DFT results

| Compound | Space group | System | Method | Magnetic ions' share of the states at the poorer edge of the gap by DMFT, taken as 0 if there is no gap or a wide band sets it [%] | Electronic heat capacity coefficient by DMFT [mJ/(mol K²)] |
|---|---|---|---|---|---|
| monoclinic La6FeTl2 | C2/m, No. 12 | - | PBEsol+DMFT at 600 K with a fixed double counting | 0.00 | 15.84 |
| cubic V3Zn2N | P4132, No. 213 | double counting: fixed, bands: pbesol, kelvin: 600 | PBEsol+DMFT at 600 K with a fixed double counting | 0.00 | 6 |
| triclinic TiV5 | P-1, No. 2 | - | PBEsol+DMFT at 600 K with a fixed double counting | 0.00 | 24.18 |
| cubic HfFe11Co4Be32 | F-43m, No. 216 | double counting: fixed, bands: r2scan, kelvin: 600 | r2SCAN+DMFT at 600 K with a fixed double counting | 0.00 | 230 |